DFT results

formula	symmetry	method	result
RbBa₂Ta₃O₁₀	I4mm, tetragonal	r²SCAN	cell volume V 484.2 Å³; number of formula units Z 2; volume per atom 15.13 Å³
Rb3WO3F3	R3	PBEsol	cell volume V (hexagonal axes, Z = 3) 567.0 Å³
RbTaSe₂	P6̄m2, hexagonal	SCAN+rVV10	cell volume V (4 atoms) 93.11 Å³
Mg₃Zr	P4/nmm, tetragonal	r²SCAN	cell volume V (8 atoms) 182.1 Å³
LaSnO₂Br	I4mm, tetragonal	r²SCAN	cell volume V 210.8 Å³; number of formula units Z 2
Ba3Ta2Se9	P21/c	optB88-vdW	cell volume V 1613 Å³; number of formula units Z 4
Ni₂Pd₃	C2/c, monoclinic	r²SCAN	cell volume V 269.2 Å³; number of formula units Z 4
ZnSnN₂ (zinc tin nitride)	R3m, rhombohedral	PET-MAD-S 1.6+D3(BJ) (machine-learned potential)	cell volume V (hexagonal axes) 160.9 Å³; number of atoms in the cell 12; volume per atom 13.41 Å³
MgCd2AsClI2	Pm	MACE-MPA-0 (machine-learned potential)	cell volume V 253.9 Å³; number of formula units Z 1; volume per atom 36.27 Å³
CsKH₂F₄	I422, tetragonal	RPBE	cell volume V 305.1 Å³; number of formula units Z 2
Co5CuGe3	P63/mcm	r²SCAN	cell volume V 208.1 Å³; number of formula units Z 2
chalcopyrite ZnGeP2	I-42d	r²SCAN	cell volume V (Z = 4) 317.9 Å³
KTb2CuS4	Cmcm	r²SCAN	cell volume V (32 atoms) 732.5 Å³; volume per atom 22.89 Å³
Ti₃C₂ MXene	P6₃/mmc, hexagonal	r²SCAN	cell volume V 123.0 Å³; number of formula units Z 2
Mo₃Cr₂FeB	Fd3̄m, cubic	PBE	cell volume V (112 atoms) 1425 Å³
ScGaN2	P2/m	PET-OMat-S (machine-learned potential)	cell volume V 128.8 Å³; number of atoms in the cell 12